Computed values

orthorhombic Cs₃RbBr₄F₄ [Amm2, no. 38] by GGA-PBEsol -> unit-cell volume 698.6 Å³, number of formula units Z 2
TlYSe2 [R-3m] by HSEsol -> unit-cell volume (hexagonal axes) 336.1 Å³, number of atoms in the cell 12
orthorhombic NaLiTe [Pnma, no. 62] by HSE06+D3 -> unit-cell volume 264.1 Å³, number of formula units Z 4, volume per atom 22.01 Å³
VFe2B2 [Pmma] by r²SCAN -> unit-cell volume (20 atoms) 185.8 Å³
rhombohedral ScInN₂ [R3̄m, no. 166] by GGA-PBE -> unit-cell volume (hexagonal axes) 293.9 Å³, number of atoms in the cell 24
rhombohedral InSbSeTe₂ [R3m, no. 160] by PBE+D3(BJ) -> unit-cell volume (hexagonal axes, 15 atoms) 433.9 Å³
orthorhombic MnFeF₄ [Cmmm, no. 65] by GGA-PBEsol -> unit-cell volume 148.4 Å³, number of atoms in the cell 12, volume per atom 12.37 Å³
Cu2MgSiS4 [Cmcm] by r²SCAN -> unit-cell volume (32 atoms) 623.4 Å³
Ta2Nb2AsN3 [Pmm2] by HSE06 -> unit-cell volume 97.91 Å³, number of formula units Z 1
monoclinic AgCd₂GaSe₃S [Cm, no. 8] by r²SCAN -> unit-cell volume (Z = 2) 414.9 Å³, volume per atom 25.93 Å³
tetragonal Rh₃Al [P4/mbm, no. 127] by vdW-DF3-opt2 -> unit-cell volume 110.2 Å³, number of formula units Z 2
rhombohedral Ga₂NSb [R3m, no. 160] by GGA-PBE -> unit-cell volume (hexagonal axes, 12 atoms) 238.0 Å³
CdHg6S7 [R3m] by Stillinger-Weber (force field) -> unit-cell volume (hexagonal axes, 42 atoms) 1054 Å³
trigonal Rh₃P₃I₅F [P31m, no. 157] by PET-MAD-S 1.6+D3(BJ) (machine-learned potential) -> unit-cell volume 292.9 Å³, number of atoms in the cell 12, volume per atom 24.41 Å³
Ba4RhAu [C2/m] by HSE06 -> unit-cell volume (Z = 2) 566.7 Å³, volume per atom 47.22 Å³
tetragonal BaSrTiO₄ [I4mm, no. 107] by r²SCAN -> unit-cell volume 202.9 Å³, number of formula units Z 2